First-principles data

At the r2SCAN+U level, MnMoF6 (R-3) shows a magnetisation of 0.31 T.

According to r2SCAN shifted to the HSE06 gap, Ca2AgO2(AsO4) (Cmc21) has an onset of direct absorption at 1 per μm of 3.05 eV, a calculated onset above band gap of 0.29 eV, an onset of direct absorption at 10 per μm of 3.45 eV, a direct absorption at 589 nm of 0.00 per μm and an efficiency of an ideal solar cell 0.5 μm thick by direct absorption of 3.7 %.

According to r2SCAN, BaNi5P3 (Cmcm) has a reflectance (450 nm) of 42 %, a reflectance (550 nm) of 56 %, a reflectance (633 nm) of 55 % and a reflectance (650 nm) of 54 %.

According to r2SCAN+U, K2NiO2 (potassium nickel oxide) (I4/mmm) has a hole mass (in the ab plane) of 1.8 m_e.

According to MACE-MPA-0 (machine-learned potential), LaPtIn3 (I4mm) has a volume of 25 Å³/atom.

At the r2SCAN+rVV10 level, Pb2Sn2O7 (lead tin oxide) (Fd-3m) shows a calculated band gap of 0.0 eV.

According to PBEsol, Co3Pt2Cu2 intermetallic (C2/m) has a density of states within about 0.2 eV of the Fermi level of 0.936 states/eV per atom, a spin polarisation near the Fermi level of -60.98 % and a largest spin moment on one atom of 1.761 μB.

According to r2SCAN, the GeS2 (0001) surface (P-3m1) has a surface energy of 0.0 J/m2.

According to r2SCAN, a (0001)-oriented surface of Y3ScAl8 intermetallic (R3m) (terminated by 3 Al over Y, Al, Y, 3 Al and Sc and, on the other side, terminated by Y over Al and Sc) has a mean surface energy of 1.37 J/m² and a mean tensile surface stress averaged over directions of 1.6 N/m.

According to vdW-DF3-opt2, TaTi3SiC2 (Cmcm) has an energy of formation of -0.8 eV/atom.

At the HSE06 level, N 1s core electrons in La3Ta2N6 (lanthanum tantalum nitride) (I4/mmm) shows a binding energy from the Fermi level of 396.16 eV.

At the r2SCAN+rVV10 level, Fr3NpCl6 (C2/m) shows an electron density of states mass of 15 m_e, an effective density of conduction states at 300 K of 1.4e+21 per cm³, a distance to the next conduction band of its spin of 0.13 eV, a distance to the conduction bottom of the other spin of 0.35 eV, a hole density of states mass of 13 m_e and an effective density of valence states at 300 K of 1.2e+21 per cm³.

According to r2SCAN, NdRhGe3 (neodymium rhodium germanide) (I4mm) has a density of 7.95 g/cm³, an energy above competing phases of -4 meV/atom and a states at Fermi level of 0.29 per eV per atom.

According to r2SCAN+rVV10, K2Y2NpS6 (potassium yttrium neptunium sulfide) (C2/m) has an electrons per atom (filled shells, K 3p) of 6.0, a band centre from the valence band top (filled shells, K 3p) of -13.07 eV, an electrons per atom (filled shells, Y 4d) of 1.7, an electrons per atom (filled shells, Np 6d) of 2.3, an electrons per atom (filled shells, Np 5f) of 3.9 and a band centre from the valence band top (filled shells, Np 5f) of -0.52 eV.

According to r2SCAN, MgCdTeS (R3m) has an electronic permittivity by r2SCAN of 5.54.

According to PBEsol, Mg3Al3Si2TaO14 (P321) (remark: doubtful) has a hole mass (harmonic mean over directions) of 5.289 m_e.

At the r2SCAN level, Ti3Zn3O (Fd-3m) shows a highest phonon frequency of 497 cm-1, a mean phonon frequency of 232 cm-1, a Debye temperature of the mean phonon frequency of 445 K, a widest phonon gap of 145 cm-1, a zero point energy of 43.2 meV/atom and an isochoric specific heat at 298 K of 0.436 J/(g K).

According to r2SCAN+U, NaSr2UF8 (sodium strontium uranium fluoride) (I4/mmm) has a mean electron mass of 0.53 m_e.

At the r2SCAN level, La2FePt3As4 (lanthanum iron platinum arsenide) (P-4m2) shows a mean Bader basin volume (La) of 21.3 Å³, a mean Bader basin volume (Fe) of 14.0 Å³, a mean Bader basin volume (Pt) of 21.7 Å³ and a mean Bader basin volume (As) of 18.4 Å³.

At the GFN1-xTB (tight binding) level, 2H-WSe2 (P63/mmc) (+3% uniaxial strain along [11-20]) shows a calculated band gap of 1.4 eV. When unstrained WSe2 (P63/mmc) is measured, the band gap is 1.16 eV (single crystal, indirect, photocurrent spectroscopy).

According to r2SCAN with spin–orbit coupling, monoclinic SiAs (remark: The undoped crystal's own electrons and holes change the coefficient by 10 μV/K or more up to 10¹⁸ per cm³ at 900 K, and the second set's often at heavier doping and lower temperature too. Those values hang on the gap, and on giving electrons and holes the same relaxation time. r2SCAN usually makes a gap too narrow. HSE06 gives these bands a gap of 1.52 eV) has a undoped Seebeck coefficient (best conducting, 900 K) of 210 μV/K, a undoped Seebeck coefficient (second, 600 K) of -441 μV/K, a undoped Seebeck coefficient (second, 900 K) of -359 μV/K, a undoped Seebeck coefficient (third, 600 K) of -928 μV/K and a undoped Seebeck coefficient (third, 900 K) of -728 μV/K.

At the r2SCAN level, Ca2Rh3AlSi4 (calcium rhodium aluminum silicide) (P-4m2) (remark: metallic, and in good metals electrons carry most of the heat) shows a bulk over shear modulus of 3.16, a longitudinal sound speed of 5.84 km/s, a transverse sound speed of 2.76 km/s, a mean sound speed of 3.10 km/s, a Debye temperature of 360 K and a minimum lattice thermal conductivity of 0.96 W/(m K).

According to r2SCAN, a (1 0 0)-oriented surface of MgV6O15 (magnesium vanadium oxide) (Cm) (terminated by O over O and O and, on the other side, terminated by O over Mg) has a mean surface energy of 0.56 J/m² and a mean tensile surface stress averaged over directions of -1.0 N/m.

At the r2SCAN+rVV10 level, Rb5TaS4F2 (Amm2) shows a mean Bader basin volume (Rb) of 28.3 Å³, a mean Bader basin volume (Ta) of 15.0 Å³, a mean Bader basin volume (S) of 40.2 Å³ and a mean Bader basin volume (F) of 19.3 Å³.

According to r2SCAN with spin–orbit coupling, p-type carriers in Cu2BeGeTe4 (I-4) (remark: The undoped crystal's own electrons and holes change the coefficient by 10 μV/K or more up to 10¹⁹ per cm³ at 300 K, up to 10²⁰ at 600 K and up to 10²⁰ at 900 K, and the second set's often at heavier doping and lower temperature too. Those values, of which some even have their sign reversed, hang on the gap, and on giving electrons and holes the same relaxation time. r2SCAN usually makes a gap too narrow. HSE06 gives these bands a gap of 0.52 eV) has a highest power factor over relaxation time (with a coefficient of at least 100 microvolt per K, 300 K) of 4.9 ×10¹⁰ W/(m K² s), a highest power factor over relaxation time (with a coefficient of at least 100 microvolt per K, 600 K) of 17 ×10¹⁰ W/(m K² s) and a highest power factor over relaxation time (with a coefficient of at least 100 microvolt per K, 900 K) of 38 ×10¹⁰ W/(m K² s).

At the r2SCAN+U level, SrCu2(BO3)2 (I-42m) shows an electrons per atom (filled shells, Cu 3d) of 9.2, a band centre from the valence band top (filled shells, Cu 3d) of -3.59 eV, an electrons per atom (filled shells, B 2p) of 1.0, a band centre from the valence band top (filled shells, B 2p) of -4.99 eV, an electrons per atom (filled shells, O 2p) of 5.1 and a band centre from the valence band top (filled shells, O 2p) of -3.55 eV.

According to PET-MAD-S 1.6 (machine-learned potential), TaTiN (P-3m1) has a lowest optical phonon at the zone centre (negative if imaginary) of 83.12 cm⁻¹.

At the r2SCAN+rVV10 level, a film of cubic AlSb(110) on orthorhombic BaPdS2(110) shows a work of separation of 0.62 J/m², a shortest distance across of 2.36 Å and an interface dipole of 1.97 eV.

According to r2SCAN with spin–orbit coupling, Sr3SiO (Imma) (remark: The undoped crystal's own electrons and holes change the coefficient by 10 μV/K or more up to 10¹⁸ per cm³ at 600 K and up to 10¹⁹ at 900 K, and the second set's often at heavier doping and lower temperature too. Those values hang on the gap, and on giving electrons and holes the same relaxation time. r2SCAN usually makes a gap too narrow. HSE06 gives these bands a gap of 0.58 eV) has a undoped conductivity over relaxation time (a, 300 K) of 0.00079 ×10¹⁸ per Ω m s, a undoped conductivity over relaxation time (a, 600 K) of 0.097 ×10¹⁸ per Ω m s, a undoped conductivity over relaxation time (a, 900 K) of 0.65 ×10¹⁸ per Ω m s, a undoped conductivity over relaxation time (b, 300 K) of 0.00070 ×10¹⁸ per Ω m s, a undoped conductivity over relaxation time (b, 600 K) of 0.096 ×10¹⁸ per Ω m s and a undoped conductivity over relaxation time (b, 900 K) of 0.64 ×10¹⁸ per Ω m s.

According to HISS, fluorite-type NiSi2 (+2.25% (110) biaxial strain) has a lowest optical phonon at the zone centre (negative if imaginary) of 289.5 cm⁻¹.

According to r2SCAN+U, GaTi3O6 (gallium titanium oxide) (Pm) has a calculated band gap of 0.0 eV.

At the rVV10 level, a freestanding sheet of Cu2Bi2O2SSe (P4mm) (2 monolayers) shows a cleavage energy of 2.0 J/m2.